orthorhombic PbZnS$_{2}$ [Pmn2$_{1}$]; GGA-PBEsol; frequency of the lowest Γ-point optical mode (negative values denote imaginary frequencies) 30.73 cm⁻¹; average high-frequency dielectric constant 8.011; zero-frequency electronic refractive index (directional average) 2.830
monoclinic Ag$_{2}$HgSiSTe$_{3}$ [Cm]; GGA-PBEsol; frequency of the lowest Γ-point optical mode (negative values denote imaginary frequencies) 23.16 cm⁻¹